Simulation summary

AsBa (space group P-1) | PET-OMat-S (machine-learned potential) | volume 34 Å³/atom
CInMnTi (space group P6_3mc) | HSE03 | volume 15 Å³/atom